| formula | symmetry | case | theory | remark | result |
|---|---|---|---|---|---|
| orthorhombic Sr12Zn5In | Immm | - | r2SCAN meta-GGA | - | magnetisation μ0M 0.004 T; spin polarization ratio at the Fermi level -5 % |
| HfSnGe2O7 | C2 | - | HSE06 hybrid DFT | - | calculated smallest valence-to-conduction band separation at the same k-point 4.11 eV; calculated band gap including spin-orbit coupling 4.04 eV; calculated spin-orbit-corrected direct band-gap energy 4.09 eV |
| monoclinic Ba2MgB2S6 | C2/m | - | r2SCAN meta-GGA | - | temperature coefficient of the valence band edge at 300 K (fixed lattice) 0.28 meV/K; ZPR_v at fixed lattice constants 111 meV; phonon-induced shift of the valence band top at T = 300 K in a fixed cell 164 meV |
| tetragonal CdBeS2 | I-42d | - | r2SCAN meta-GGA | - | ratio of bulk modulus to shear modulus 2.18; speed of sound (longitudinal) 5.52 km s⁻¹; shear-wave speed cs 2.95 km s⁻¹; mean sound speed 3.29 km s⁻¹; Debye temperature 367 K; minimum lattice thermal conductivity 0.89 W/m-K |
| tetragonal CsRbLi2Se2 | P4mm | - | r2SCAN meta-GGA | - | calculated lowest direct band-gap energy E_dir 2.970 eV |
| YFeSn3 | Cmmm | - | r2SCAN meta-GGA | - | magnetic moment per atom 0.00 μ_B/atom |
| orthorhombic Rb2Cr2O(AsO4)2 | Pnma | - | r2SCAN+U | - | NV (300 K) 1.6e+20 cm⁻³; separation of the two highest valence bands in the VBM spin channel 0.11 eV; energy separation between the spin-up and spin-down valence-band maxima 0.12 eV |
| Cs2RuCl5Br | I4mm | +0.75% uniaxial strain along [100] | PBEsol+DMFT | - | largest paramagnetic-state d-shell local moment at long times 1.754 μ_B; largest instantaneous d-electron local moment 2.136 μ_B |
| orthorhombic BaAuP | Cmcm | - | r2SCAN+rVV10 | - | shear modulus G 21.7 GPa; Young's modulus (Y) 55.8 GPa; Poisson's ratio 0.29; density ρ 7.43 g cm⁻³; modulus of hydrostatic compression 42.2 GPa; universal anisotropy index A^U 1.8 |
| trigonal YSc2N3 | P-3m1 | - | G0W0@r2SCAN | - | lowest direct bandgap relative to the fundamental bandgap (one-shot GW from r2SCAN) 0.81 eV |
| amorphous AlSiON (29.4 at.% Al, 12.6 at.% Si, 35.4 at.% O and 22.6 at.% N) | - | - | r2SCAN+rVV10 | a learned potential made the glass | phonon heat capacity Cv(500 K) in the harmonic approximation 0.995 J/g·K; phonon heat capacity Cv(600 K) in the harmonic approximation 1.06 J/g·K |
| tetragonal La2CoIr4As3 | P-4m2 | - | r2SCAN meta-GGA | - | absolute local spin moment on Co including SOC 2.09 μ_B; total spin moment M_spin with spin–orbit coupling (SOC) 2.48 μB per formula unit |
| orthorhombic CaPt2Si | Pnma | - | r2SCAN meta-GGA | - | average volume of calcium atoms by Bader partitioning 12.2 Å^3; average volume of platinum atoms by Bader partitioning 22.9 Å^3; average volume of silicon atoms by Bader partitioning 12.0 Å^3 |
| Pd3S | Cmcm | - | r2SCAN meta-GGA | - | enthalpy of formation -0.29 eV per atom |
| monoclinic Hf8C2O | C2/m | - | r2SCAN meta-GGA | metallic, and in good metals electrons carry most of the heat | ratio of bulk modulus to shear modulus 1.80; speed of sound (longitudinal) 4.58 km s⁻¹; shear-wave speed cs 2.59 km s⁻¹; mean sound speed 2.88 km s⁻¹; Debye temperature 331 K; minimum lattice thermal conductivity 0.81 W/m-K |
| orthorhombic Y3SbO7 | Cmcm | Sb 3d core electrons, reference: antimony, in space group 166 | r2SCAN meta-GGA | - | BE relative to the VBM 528.45 eV; core-level shift (CLS) 0.25 eV; initial-state shift -1.53 eV; final-state screening contribution to the chemical shift 1.78 eV |
| rhombohedral Ba3InRhO6 | R-3c | - | r2SCAN meta-GGA | - | shear modulus G 51.9 GPa; Young's modulus (Y) 135 GPa; Poisson's ratio 0.30; density ρ 6.95 g cm⁻³; modulus of hydrostatic compression 111 GPa; universal anisotropy index A^U 0.30 |
| orthorhombic gallium(I) bromide | Cmcm | - | HSE06 hybrid DFT | - | calculated energy band gap 1.62 eV |
| tetragonal CaCu2(BO3)2 | I-42m | - | r2SCAN meta-GGA | - | incompressibility 89 GPa |
| tetragonal Ta2Ru3Co3 | P4mm | neutral Co vacancy (next to 6 Co, 2 Ru and 4 Ta), 32-atom supercell | HSE06 hybrid DFT | - | average DOS within approximately ±0.4 eV of the Fermi level 0.643 states/eV per atom |
| monoclinic TlSbP2Se6 | P2_1 | F at the Se position, 2a site at (0.09, 0.7, 0.23) | HSE06 hybrid DFT | - | transition level ε(+/-) measured from the VBM 1.26 eV; transition level ε(+/-) measured down from the CBM 0.82 eV |
| monoclinic magnesium orthotellurate | C2/c | - | r2SCAN meta-GGA | - | shear modulus G 53 GPa; Young's modulus (Y) 140 GPa |
| trigonal BiAuS2 | P3_121 | - | r2SCAN+rVV10 | - | volume per atom 24.4 Å³ per atom |
| rhombohedral Fr4CdNi3F12 | R-3m | - | r2SCAN+U shifted to the HSE06 gap | - | refractive index in the long-wavelength limit 1.62; optical permittivity ε_opt 2.62; n(589 nm) 1.63; long-wavelength refractive-index anisotropy 0.007; optical anisotropy Δn (589 nm) 0.008; constringence 67 |